Calculated properties

Task: estimate the r²SCAN result for Ce2NiPdGe4 (space group Amm2).
Answer: unit cell volume (Z = 2) 313.6 Å³ and volume per atom 19.60 Å³

Q: What does r²SCAN give for HgInSe (space group P-6m2)?
A: The unit cell volume is 197.2 Å³ and the number of atoms in the cell is 6.

Task: estimate the MS1 result for Pt1 Ru1 (space group P4/nmm, No. 129).
Answer: unit cell volume 56.32 Å³ and number of formula units Z 2

Task: estimate the GGA-PBEsol result for Ba5 P4 (space group Cmce, No. 64).
Answer: unit cell volume 1126 Å³ and number of atoms in the cell 36

Task: estimate the r²SCAN result for Ba1 Cu1 Mg2 S4 (space group Cmcm, No. 63).
Answer: unit cell volume 661.8 Å³, number of atoms in the cell 32 and volume per atom 20.68 Å³

Task: estimate the GGA-PBEsol result for B1 Co1 (space group Pnma, No. 62).
Answer: unit cell volume 60.14 Å³, number of formula units Z 4 and volume per atom 7.518 Å³

Q: What does r²SCAN give for Ba1 Bi1 Ga1 O4 (space group P2₁/m, No. 11)?
A: The unit cell volume is 253.1 Å³ and the number of atoms in the cell is 14.

Task: estimate the r²SCAN result for Zn32Ta15AsO72 (space group P3).
Answer: unit cell volume (Z = 1) 1304 Å³

Task: estimate the GGA-PBEsol result for C1 Si4 (space group I-4m2, No. 119).
Answer: unit cell volume (20 atoms) 312.2 Å³

Task: estimate the r2SCANh result for orthorhombic VIr.
Answer: unit cell volume (Z = 4) 108.6 Å³

Task: estimate the vdW-DF3-opt2 result for Ag1 Au1 Se4 (space group P2/c, No. 13).
Answer: unit cell volume 275.7 Å³ and number of atoms in the cell 12

Q: What does MACE-MPA-0 (machine-learned potential) give for Al1 Au1 S2 (space group P4₂/m, No. 84)?
A: The unit cell volume is 222.8 Å³, the number of atoms in the cell is 8 and the volume per atom is 27.86 Å³.

Task: estimate the r²SCAN result for C2 Si1 W1 (space group P6₃/mmc, No. 194).
Answer: unit cell volume 73.68 Å³ and number of atoms in the cell 8

Q: What does r²SCAN give for Co1 Rh3 Sb4 (space group Pm, No. 6)?
A: The unit cell volume is 148.9 Å³ and the number of formula units Z is 1.

Task: estimate the DFT-LDA result for Al3 Ga1 Te4 (space group Pm-3m, No. 221).
Answer: unit cell volume 191.6 Å³ and number of atoms in the cell 8

Task: estimate the r²SCAN result for Co1 Ge1 Nb1 (space group Pnma, No. 62).
Answer: unit cell volume 167.8 Å³ and number of formula units Z 4

Q: What does GGA-PBE give for Bi1 K1 O6 Ti2 (space group P4/mmm, No. 123)?
A: The unit cell volume (Z = 1) is 121.6 Å³.

Task: estimate the GGA-PBEsol result for Nb1 Rb3 Se3 Te1 (space group R3m, No. 160).
Answer: unit cell volume (hexagonal axes) 864.9 Å³ and number of formula units Z 3

Task: estimate the r2SCAN+rVV10 result for As2 Ba2 Mg1 (space group Ibam, No. 72).
Answer: unit cell volume 633.8 Å³ and number of atoms in the cell 20

Q: What does r2SCAN+rVV10 give for Br6 Ce1 Na2 (space group P-31c, No. 163)?
A: The unit cell volume (Z = 2) is 570.6 Å³.

Task: estimate the PET-OMAD-S (machine-learned potential) result for wurtzite MgS (space group P6₃mc, No. 186).
Answer: unit cell volume 90.15 Å³ and number of atoms in the cell 4

Task: estimate the SevenNet-l3i5+D3(BJ) (machine-learned potential) result for Ge1 Hf1 O8 Si1 Zr1 (space group I-4m2, No. 119).
Answer: unit cell volume 274.1 Å³, number of formula units Z 2 and volume per atom 11.42 Å³

Task: estimate the MACE-MPA-0 (machine-learned potential) result for Ni2 Si1 (space group Pmmn, No. 59).
Answer: unit cell volume 66.45 Å³ and number of atoms in the cell 6

Q: What does r²SCAN give for Ca3YNi8 (space group R3m)?
A: The unit cell volume (hexagonal axes, 36 atoms) is 539.6 Å³.

Task: estimate the PET-OMat-S (machine-learned potential) result for C1 S3 Sc4 (space group I4/mmm, No. 139).
Answer: unit cell volume 267.7 Å³, number of atoms in the cell 16 and volume per atom 16.73 Å³

Task: estimate the r²SCAN result for NbMo3 (space group Immm).
Answer: unit cell volume (Z = 4) 258.4 Å³

Task: estimate the r2SCAN+rVV10 result for Ba1 O6 Pd1 Se2 (space group C2/c, No. 15).
Answer: unit cell volume (40 atoms) 670.8 Å³

Q: What does HSE give for Cu2 Ga4 V1 Zr1 (space group P4mm, No. 99)?
A: The unit cell volume is 122.3 Å³ and the number of atoms in the cell is 8.

Q: What does SevenNet-0 (machine-learned potential) give for C1 Ta2 (space group R-3m, No. 166)?
A: The unit cell volume (hexagonal axes, 9 atoms) is 126.5 Å³.

Task: estimate the r²SCAN result for C4 Mg3 Na1 O12 (space group R32, No. 155).
Answer: unit cell volume (hexagonal axes, Z = 3) 613.2 Å³ and volume per atom 10.22 Å³

Q: What does GGA-PBEsol give for Hf1 Mg1 O6 Sr1 Ti1 (space group F-43m, No. 216)?
A: The unit cell volume (40 atoms) is 500.4 Å³ and the volume per atom is 12.51 Å³.

Q: What does GGA-PBE give for cubic Laves phase LaAl₂ (space group Fd-3m, No. 227)?
A: The unit cell volume is 541.8 Å³ and the number of atoms in the cell is 24.